HSE06+SOC gives holes in LaAsO3 [P21/m] a Seebeck coefficient (1e+18 cm⁻³ doping, 300 K) of 637 μV/K, a Seebeck coefficient (1e+19 cm⁻³ doping, 300 K) of 440 μV/K, a Seebeck coefficient (1e+20 cm⁻³ doping, 300 K) of 249 μV/K and a Seebeck coefficient (1e+21 cm⁻³ doping, 300 K) of 97 μV/K.
HSE06+SOC predicts that hole-type charge carriers in monoclinic Y5ScN6 [C2/m] has a Seebeck coefficient (1e+18 cm⁻³ doping, 300 K) of 490 μV/K, a Seebeck coefficient (1e+19 cm⁻³ doping, 300 K) of 297 μV/K, a Seebeck coefficient (1e+20 cm⁻³ doping, 300 K) of 138 μV/K and a Seebeck coefficient (1e+21 cm⁻³ doping, 300 K) of 41 μV/K.